Simulation summary

| Formula | Space group | Theory | Result |
|---|---|---|---|
| tetragonal Ca<sub>3</sub>Ga | #123 | HSE06 | atomic volume 34 Å³/atom |
| hexagonal Rb<sub>3</sub>K<sub>3</sub>Te<sub>4</sub>Se<sub>2</sub> | #189 | r²SCAN+rVV10 | Te 5p electron count per atom (filled states) 4.8; DOS-weighted average of E − E<sub>VBM</sub> over occupied Te 5p states -1.54 eV; Se 4p electron count per atom (filled states) 4.8; DOS-weighted average of E − E<sub>VBM</sub> over occupied Se 4p states -2.00 eV |